{"formula": "barium strontium iron oxide BaSr₂Fe₂O₆", "sg": "I4/mmm", "xc": "r2SCAN+U", "electron density-of-states effective mass [m0]": 1.1, "conduction band effective density of states N_c at 300 K [cm^-3]": 2.8e+19, "gap to the next-higher conduction band in the same spin channel [eV]": 0.63, "hole eff. mass [m0]": 1.3, "effective hole mass for density of states calculations [m0]": 5.7, "hole effective density of states (Nv) at 300 K [cm^-3]": 3.4e+20}
{"formula": "YAc(AsO₄)₂", "sg": "I4̄", "xc": "r2SCAN", "electron density-of-states effective mass [m0]": 0.45, "conduction band effective density of states N_c at 300 K [cm^-3]": 7.5e+18, "splitting between the lowest and second-lowest conduction bands [eV]": 1.31, "hole eff. mass [m0]": 3.3, "effective hole mass for density of states calculations [m0]": 6.8, "hole effective density of states (Nv) at 300 K [cm^-3]": 4.4e+20}